DFT results

Within r2SCAN+rVV10, Sr(111) on C-ended Ti3AlC(001) (antiperovskite structure) is found to have an interface separation energy of 1.71 J m⁻², an adhesion energy W_ad (capped at twice the metal's surface energy) of 0.86 J m⁻², an equilibrium contact angle of 0 degrees and a metal–substrate distance of 2.46 Å.
face-centered cubic lead(111) with a cubic titanium carbide (100) overlayer was studied in r2SCAN+rVV10, where its work of separation per unit area equals 1.34 J m⁻², its shortest distance across the interface equals 2.43 Å and its contact potential difference Φ(TiC) − Φ(Pb) equals 0.953 eV.
Cs2KPa2O7 (space group I4/mmm) was studied in DFT (r2SCAN), where its volume-normalized absorption cross section of a small nanosphere in water (400–700 nm) equals 3.3 μm²/μm³ and its volume-normalized absorption cross section of a small nanosphere in water (700–1350 nm) equals 8.0 μm²/μm³.
RbCdMoF6 (rubidium cadmium molybdenum fluoride) (space group No. 74) was studied in r2SCAN+U, where its net magnetic moment μ equals 0.00 μB per atom.
intermetallic Ru3IrGa4 (space group No. 47) was studied in DFT (r2SCAN), where its mean net atomic charge of Ru from Bader analysis equals -0.56 e, its mean net atomic charge of Ir from Bader analysis equals -0.96 e and its mean net atomic charge of Ga from Bader analysis equals 0.66 e.
Within r2SCAN with HSE06 band edges, 3C-SiC(100) covered by erbium dihydride (remark: this method failed its lab check; 4f levels left out) is found to have an n-SBH of 0.41 eV and a p-SBH of 1.82 eV.
Within DFT (r2SCAN), Mn3Pd2Au6 (space group C2/m) is found to have a V_zz(Pd) of 5.88 ×10²¹ V/m², a palladium electric field gradient (EFG) asymmetry parameter of 0.07, a Pd NQCC (absolute value) of 93.9 MHz and a position of the highest-frequency peak in the palladium NQR spectrum of 28.1 MHz.
Y vacancy in La3YO6 (space group R-3) (site 3a at 0 0 0, in the growth that favours it most) was studied in r2SCAN with HSE06 band edges (remark: further charges may be stable), where its ΔE_f(q = +3) with the Fermi energy at the VBM equals 3.50 eV, its ΔE_f(q = +2) with the Fermi energy at the VBM equals 3.52 eV, its ΔE_f(q = +1) with the Fermi energy at the VBM equals 4.19 eV, its ΔE_f(q = 0) with the Fermi energy at the VBM equals 5.11 eV, its ΔE_f(q = -1) with the Fermi energy at the VBM equals 6.73 eV and its ΔE_f(q = -3) with the Fermi energy at the VBM equals 9.82 eV.
Within DFT (r2SCAN), intermetallic Sc3Mg (space group No. 123) is found to have a net magnetic moment μ of 0.51 μB per atom.
Within DFT (r2SCAN), intermetallic Y8Pd2Pt (space group No. 12) is found to have an unscreened plasma frequency of 2.25 eV, a root-mean-square Fermi velocity of 2.42 ×10⁵ m/s, a ρ_0λ product of 24.7 ×10⁻¹⁶ Ω m², a smallest intraband plasma frequency of 1.82 eV, a largest principal plasma frequency of 2.58 eV and a resistivity scaling figure of merit ρλ for the best axis of 19.0 ×10⁻¹⁶ Ω m².
Within DFT (r2SCAN), AgNa2P2O7 (space group No. 15) is found to have an electron effective mass m* of 38.00 m0.
C7H6N2S2 (space group P21/c) was studied in r2SCAN+rVV10, where its S 3p orbital occupancy per atom equals 4.1 and its centroid of the occupied S 3p PDOS (E_VBM = 0) equals -2.70 eV.
Within r2SCAN with HSE06 band edges, P incorporated on the Si sublattice in monoclinic Cu2SiS3 is found to have a no. of unpaired e⁻ (charge +1) of 0.00, a no. of unpaired e⁻ (charge 0) of 1 and a no. of unpaired e⁻ (charge -1) of 0.00.
Within DFT (r2SCAN), CuZn (space group C2/m) is found to have an interband part of Im ε(ω) at a photon energy of 3 eV of 11 and an interband part of Im ε(ω) at a photon energy of 5 eV of 5.5.
Within DFT (r2SCAN), Fr3Ca2H7 (francium calcium hydride) (space group No. 139) is found to have an electron effective mass m* of 0.61 m0.
TiBe12 (space group I4/mmm) was studied in rev-vdW-DF2, where its mean atomic volume equals 8.5 Å³/atom.
Y3AlC3 (yttrium aluminum carbide) (space group No. 51) was studied in r2SCAN+rVV10, where its unscreened Drude plasma energy equals 3.26 eV, its unscreened plasma energy (minimum over polarisation directions) equals 2.31 eV, its lowest volume plasmon energy E_p equals 14.57 eV, its solar-weighted absorptance of an optically thick sample equals 54 %, its visible transmittance T_vis at a film thickness of 10 nm equals 39 % and its spectral width of the hyperbolic regime equals 0.00 eV.
Within GLLB-SC, AgHF2 (space group No. 194) (biaxially strained by +1.6% in the (0001) plane) (remark: doubtful: the differences between the cells may be largely numerical noise or rounding) is found to have an electron effective mass m* of 0.68 m0.
TiS2 (titanium sulfide) (space group No. 136) was studied in optB86b-vdW+SOC, where its theoretical band gap equals 0.00 eV. Experiment gives TiS2 (P-3m1) a band gap of 0.2 eV (approximate, degenerate semiconductor).
P-type conduction in Ag2VO6As (space group No. 2) was studied in r2SCAN + SOC (remark: The undoped crystal's own electrons and holes change the coefficient by 10 μV/K or more up to 10¹⁸ per cm³ at 900 K, and the second set's often at heavier doping and lower temperature too. Those values hang on the gap, and on giving electrons and holes the same relaxation time. r2SCAN usually makes a gap too narrow. HSE06 gives these bands a gap of 2.88 eV; The holes are so heavy that they may hop rather than move in bands, which the calculation assumes), where its largest ratio of power factor to scattering time at 300 K equals 10 ×10¹⁰ W/(m K² s), its largest ratio of power factor to scattering time at 600 K equals 13 ×10¹⁰ W/(m K² s) and its largest ratio of power factor to scattering time at 900 K equals 13 ×10¹⁰ W/(m K² s).
Within DFT-PBEsol, Ca3Al2O6 (calcium aluminum oxide) (space group No. 139) is found to have a static relative permittivity of 18.0. In experiments on Ca3Al2O6 (Pa-3), the static permittivity is 14.5 (ceramic, microwave frequency, sintered at 1425 C).
SbTeSe3 (space group No. 11) was studied in r2SCAN+rVV10, where its crystallographic density D_x equals 5.76 g/cc, its energy above the convex hull of competing phases equals 66 meV atom⁻¹, its cohesive energy E_c equals 2.77 eV per atom and its total DOS at the Fermi energy equals 0.41 per eV per atom.
The (110) surface of MgNiSnO4 (magnesium nickel tin oxide) (space group No. 74) (outermost layer half a plane of Mg, subsurface NiSnO4, from the bulk band edges) was studied in hybrid DFT (HSE06), where its surface electron affinity χ equals 3.10 eV.
hexagonal tungsten disulfide (0001) with a hexagonal lead iodide (0001) [4H polytype] overlayer was studied in r2SCAN+rVV10, where its work of separation per unit area equals 0.207 J m⁻², its shortest distance across the interface equals 3.66 Å and its interfacial dipole energy equals -0.0350 eV.
HgAg2SiSe3S (space group No. 31) was studied in MPB, on r2SCAN+rVV10 with the gap of HSE06, where its minimum pitch between two waveguides at 1550 nm equals 1400 nm.
Within DFT (r2SCAN), HoPt (space group Pnma) is found to have a Ho 5d orbital occupancy per atom of 2.0, an occupied Ho 5d band center relative to the Fermi level of -2.88 eV, a Pt 5d orbital occupancy per atom of 9.0 and an occupied Pt 5d band center relative to the Fermi level of -3.51 eV.
Within DFT (r2SCAN), V4SiSb2 (space group I4/mcm) is found to have a shear modulus of elasticity of 78.0 GPa, a Young's modulus of 181 GPa, a Poisson's ratio of 0.16, a crystallographic density D_x of 6.66 g/cc, a bulk modulus B of 88.1 GPa and an A_U of 0.09.
The (101) surface of Sc5Au4In (space group P4/mmm) (13.2 Å film) was studied in DFT-PBEsol, where its density of states within about 0.2 eV of the Fermi energy equals 0.870 states/eV per atom.
intermetallic Ca4Au (space group No. 43) was studied in DFT (r2SCAN), where its mean atomic volume equals 38.4 Å³/atom.
Within DFT (r2SCAN), the Sn–vacancy complex (Sn_Hf–V_Hf) in monoclinic HfO2 (remark: the host may rearrange around Sn_Hf–v_Hf(0); Sn_Hf–v_Hf can rearrange into a lower defect; the host may rearrange around v_Hf(0)) is found to have a pair binding energy (energy cost of separating the pair) for Sn_Hf^0 + V_Hf^0 → (Sn_Hf–V_Hf)^0 of -0.55 eV.
CsPtF6 (cesium platinum fluoride) (space group No. 166) was studied in DFT (r2SCAN), where its Pt–F nearest-neighbor distance equals 1.90 Å and its Cs–F nearest-neighbor distance equals 3.24 Å.
Bi2Sr2O2Te3 (space group No. 12) was studied in HSE06 + SOC, where its S (undoped, second-best conducting axis, 600 K) equals 521 μV K⁻¹ and its S (undoped, second-best conducting axis, 900 K) equals 352 μV K⁻¹.